{"formula": "barium monosulfide (BaS)", "sg": "P63/mmc, No. 194", "experiment": "BaS (Fm-3m): standard entropy = 18.7 cal/(mol K) (298.15 K, low-temperature calorimetry)", "xc": "PET-OMAD-S (machine-learned potential)", "entropy at 298.15 K [J/(mol K)]": 79.82}
{"formula": "hcp elemental rhodium (Rh)", "experiment": "Rh (fcc, Fm-3m): standard entropy = 31.51 J/(mol K) (298.15 K)", "xc": "r2SCAN meta-GGA", "entropy at 298.15 K [J/(mol K)]": 33.19}
{"formula": "PtS", "sg": "P42/mmc", "experiment": "standard entropy = 55.06 J/(mol K) (298 K)", "xc": "PET-OMAD-S (machine-learned potential)", "entropy at 298.15 K [J/(mol K)]": 59.38}
{"formula": "PtCuSb2", "sg": "P-3m1", "xc": "PET-OMAD-S (machine-learned potential)", "entropy at 298.15 K [J/(mol K)]": 169.52}
{"formula": "hexagonal triberyllium dinitride (Be3N2)", "experiment": "Be3N2 (α, Ia-3): standard entropy = 8.2 cal/(mol K) (298 K)", "xc": "r2SCAN meta-GGA", "entropy at 298.15 K [J/(mol K)]": 38.990}
{"formula": "AuCu", "sg": "P-6m2, No. 187", "experiment": "AuCu (phase not stated): standard entropy = 19.1 cal/(mol K) (298.15 K)", "xc": "DFT (PBEsol)", "entropy at 298.15 K [J/(mol K)]": 84.56}